Calculated properties

| formula | symmetry | functional | result | lab value |
|---|---|---|---|---|
| monoclinic double perovskite Lu<sub>2</sub>NiMnO<sub>6</sub> | - | DFT-PBE | mass per unit volume 8.67 g/cm3; ΔE vs. competing phases 30 meV per atom; E<sub>coh</sub> 6.01 eV per atom | - |
| Rb2KAcCl6 | Fm-3m | r²SCAN+rVV10 | mass per unit volume 2.83 g/cm3; E<sub>coh</sub> 3.86 eV per atom | - |
| NbS2Cl2 | Cmce | r²SCAN+rVV10 | mass per unit volume 3.47 g/cm3; ΔE vs. competing phases -51 meV per atom; E<sub>coh</sub> 4.39 eV per atom | NbS2Cl2 (monoclinic, C2/m): density = 3.45 g/cm³ (X-ray density) |
| hexagonal AuSiP | P6<sub>3</sub>mc | r²SCAN+rVV10 | mass per unit volume 7.07 g/cm3; ΔE vs. competing phases -89 meV per atom; E<sub>coh</sub> 4.26 eV per atom | - |
| Ti<sub>2</sub>CCl<sub>2</sub> MXene | - | r²SCAN+rVV10 | mass per unit volume 3.85 g/cm3; ΔE vs. competing phases -103 meV per atom; E<sub>coh</sub> 5.70 eV per atom; density of states at the Fermi energy 0.31 per eV per atom | - |
| triclinic (NO<sub>2</sub>)NO<sub>2</sub>Cl<sub>2</sub>F<sub>4</sub> | P1 | r²SCAN+D4 | mass per unit volume 2.06 g/cm3; ΔE vs. competing phases 27 meV per atom | - |
| HgSc2Se4 | Fd-3m, cubic | r²SCAN+rVV10 | mass per unit volume 5.66 g/cm3; ΔE vs. competing phases 11 meV per atom; E<sub>coh</sub> 4.33 eV per atom | - |
| orthorhombic lithium thallium fluoride (LiTl<sub>3</sub>F<sub>4</sub>) | Cmm2 | r²SCAN+rVV10 | mass per unit volume 7.33 g/cm3; ΔE vs. competing phases 101 meV per atom; E<sub>coh</sub> 3.63 eV per atom | - |
| orthorhombic molybdenum cobalt boride (MoCoB) | Pnma | DFT-PBE | mass per unit volume 8.96 g/cm3; ΔE vs. competing phases -31 meV per atom; E<sub>coh</sub> 6.31 eV per atom; density of states at the Fermi energy 0.31 per eV per atom | - |
| orthorhombic yttrium nickel telluride (Y<sub>5</sub>Ni<sub>2</sub>Te<sub>2</sub>) | Cmcm | DFT-PBE | mass per unit volume 6.01 g/cm3; ΔE vs. competing phases -15 meV per atom; E<sub>coh</sub> 4.75 eV per atom; density of states at the Fermi energy 0.93 per eV per atom | - |
| trigonal CaGe<sub>2</sub>Cl<sub>4</sub> | P-3m1 | r²SCAN+rVV10 | mass per unit volume 2.78 g/cm3; ΔE vs. competing phases 45 meV per atom; E<sub>coh</sub> 3.80 eV per atom | - |
| orthorhombic rubidium thallium lutetium fluoride (RbTlLuF<sub>5</sub>) | C222<sub>1</sub> | DFT-PBE | mass per unit volume 6.00 g/cm3; ΔE vs. competing phases 8 meV per atom; E<sub>coh</sub> 4.75 eV per atom | - |
| cubic cesium sodium actinium chloride (Cs<sub>2</sub>NaAcCl<sub>6</sub>) | Fm-3m | r²SCAN+rVV10 | mass per unit volume 3.58 g/cm3; ΔE vs. competing phases 49 meV per atom; E<sub>coh</sub> 3.96 eV per atom | - |
| TlBaScBr6 | P21 | r²SCAN+rVV10 | mass per unit volume 4.96 g/cm3; E<sub>coh</sub> 3.91 eV per atom | - |
| orthorhombic hafnium(IV) sulfide (HfS<sub>2</sub>) | Pca2<sub>1</sub> | r²SCAN+rVV10 | mass per unit volume 6.87 g/cm3; E<sub>coh</sub> 5.97 eV per atom | HfS2 (hexagonal, P-3m1): density = 6 g/cm³ |
| orthorhombic lutetium iron silicide (Lu<sub>3</sub>Fe<sub>2</sub>Si<sub>3</sub>) | Cmcm | DFT-r2SCAN | mass per unit volume 8.59 g/cm3; ΔE vs. competing phases 3 meV per atom; E<sub>coh</sub> 5.19 eV per atom; density of states at the Fermi energy 0.33 per eV per atom | - |